DFT results

At the r2SCAN with spin–orbit coupling level, SiTe (silicon monotelluride) (Cmc2$_1$, No. 36) (remark: The undoped crystal's own electrons and holes change the coefficient by 10 μV/K or more up to 10¹⁸ per cm³ at 600 K and up to 10¹⁹ at 900 K, and the second set's often at heavier doping and lower temperature too. Those values, of which some even have their sign reversed, hang on the gap, and on giving electrons and holes the same relaxation time. r2SCAN usually makes a gap too narrow. HSE06 gives these bands a gap of 0.91 eV) shows an undoped Seebeck coefficient α at 300 K (scattering rate ∝ DOS) of -838 μV/K, an undoped Seebeck coefficient α at 600 K (scattering rate ∝ DOS) of -501 μV/K and an undoped Seebeck coefficient α at 900 K (scattering rate ∝ DOS) of -351 μV/K. At the r2SCAN with spin–orbit coupling level, Ti$_2$Sn (P6$_3$/mmc, No. 194) (remark: The undoped crystal's own electrons and holes change the coefficient by 10 μV/K or more up to 10²¹ per cm³ at 300 K, up to 10²¹ at 600 K and up to 10²¹ at 900 K, and the second set's often at heavier doping and lower temperature too. Those values hang on the overlap, and on giving electrons and holes the same relaxation time. HSE06 gives these bands no gap) shows an undoped Seebeck coefficient α at 300 K (scattering rate ∝ DOS) of -9 μV/K, an undoped Seebeck coefficient α at 600 K (scattering rate ∝ DOS) of -4 μV/K and an undoped Seebeck coefficient α at 900 K (scattering rate ∝ DOS) of 2 μV/K. At the r2SCAN with spin–orbit coupling level, black P (Cmce) (remark: The undoped crystal's own electrons and holes change the coefficient by 10 μV/K or more up to 10¹⁹ per cm³ at 300 K, up to 10¹⁹ at 600 K and up to 10²⁰ at 900 K, and the second set's often at heavier doping and lower temperature too. Those values, of which some even have their sign reversed, hang on the gap, and on giving electrons and holes the same relaxation time. r2SCAN can close a real gap. HSE06 gives these bands a gap of 0.41 eV) shows an undoped Seebeck coefficient α at 300 K (scattering rate ∝ DOS) of -19 μV/K, an undoped Seebeck coefficient α at 600 K (scattering rate ∝ DOS) of 2 μV/K and an undoped Seebeck coefficient α at 900 K (scattering rate ∝ DOS) of 19 μV/K. According to r2SCAN with spin–orbit coupling, Mg$_2$Si (dimagnesium silicide) (Pnma, No. 62) (remark: The undoped crystal's own electrons and holes change the coefficient by 10 μV/K or more up to 10²¹ per cm³ at 300 K, up to 10²¹ at 600 K and up to 10²¹ at 900 K, and the second set's often at heavier doping and lower temperature too. Those values hang on the overlap, and on giving electrons and holes the same relaxation time. r2SCAN can close a real gap) has an undoped Seebeck coefficient α at 300 K (scattering rate ∝ DOS) of -9 μV/K, an undoped Seebeck coefficient α at 600 K (scattering rate ∝ DOS) of -13 μV/K and an undoped Seebeck coefficient α at 900 K (scattering rate ∝ DOS) of -14 μV/K. According to HSE06 with spin–orbit coupling, Sn$_5$TeS$_4$ (C2/m, No. 12) has an undoped Seebeck coefficient α at 900 K (scattering rate ∝ DOS) of 38 μV/K. At the r2SCAN with spin–orbit coupling level, IrSbTe (P2$_1$3, No. 198) (remark: The undoped crystal's own electrons and holes change the coefficient by 10 μV/K or more up to 10¹⁸ per cm³ at 900 K, and the second set's often at heavier doping and lower temperature too. Those values hang on the gap, and on giving electrons and holes the same relaxation time. r2SCAN usually makes a gap too narrow. HSE06 gives these bands a gap of 1.22 eV) shows an undoped Seebeck coefficient α at 600 K (scattering rate ∝ DOS) of -146 μV/K and an undoped Seebeck coefficient α at 900 K (scattering rate ∝ DOS) of -162 μV/K. At the HSE06 with spin–orbit coupling level, AgCuHgGeS$_4$ (I-4, No. 82) shows an undoped Seebeck coefficient α at 600 K (scattering rate ∝ DOS) of -852 μV/K and an undoped Seebeck coefficient α at 900 K (scattering rate ∝ DOS) of -555 μV/K. According to HSE06 with spin–orbit coupling, Cd$_2$SnGeAs$_4$ (I-4, No. 82) has an undoped Seebeck coefficient α at 300 K (scattering rate ∝ DOS) of -646 μV/K, an undoped Seebeck coefficient α at 600 K (scattering rate ∝ DOS) of -308 μV/K and an undoped Seebeck coefficient α at 900 K (scattering rate ∝ DOS) of -195 μV/K.